NaO2Ti [C2/m] / r2SCAN+U / bulk-to-shear modulus ratio: 1.66 / speed of longitudinal sound waves: 7.29 km/s / shear-wave speed c_s: 4.21 km/s / average sound velocity: 4.68 km/s / Debye temperature: 625 K / κ_L,min: 1.8 W/(m K)
BiScTe3 [R3m] / r2SCAN+rVV10 / mean force-constant self-term for Bi: 87 N/m / mean force-constant self-term for Sc: 91 N/m / mean force-constant self-term for Te: 79 N/m
elpasolite AlCs2F6K / HSE06+BSE / binding energy E_bind of the lowest momentum-direct exciton: 1.503 eV / first bright exciton energy E_X: 7.990 eV / index of refraction at 589 nm (excitons included): 1.532
film of hexagonal MoS2(0001) on TiO2(101) [P4_2/mnm] / r2SCAN+rVV10 with HSE06 band edges / valence band offset (MoS2 relative to TiO2): 1.75 eV / conduction band offset (MoS2 relative to TiO2): -0.183 eV
L12 Al3Ho(1 1 0), terminated by a half layer of Al, with HoAl beneath / DFT-r2SCAN / isotropic part of the surface stress tensor (positive for tension): 0.2 N/m
CoInPdSc [F-43m] / DFT-r2SCAN / C11: 174 GPa / C12: 95.8 GPa / C44: 82.4 GPa
Ag2I6Pd [P-31m] / DFT-r2SCAN / E_form: -0.32 eV per atom
rutile-structured TiO2(101) covered by Mo(110) / r2SCAN+rVV10 with HSE06 band edges / electron injection barrier: 0.506 eV
orthorhombic BaSi2 [Pnma] / DFT-HSE06 / calculated E_gap: 1.28 eV; vs experiment: band gap = 1.3 eV (orthorhombic, BaSi2 type, 300 K, indirect; one of two listed values)
CuGeTm [P6_3/mmc], CB electrons / DFT-HSE06 / highest power factor normalised by the relaxation time at 300 K: 2.7 ×10¹⁰ W/(m K² s) / highest power factor normalised by the relaxation time at 600 K: 11 ×10¹⁰ W/(m K² s) / highest power factor normalised by the relaxation time at 900 K: 22 ×10¹⁰ W/(m K² s)
Cu2Hf [P6/mmm] / optB86b-vdW / calculated E_gap: 0.00 eV
CaCl2-type calcium dibromide [Pnnm] / revPBE+D3 / calculated min. direct gap: 4.63 eV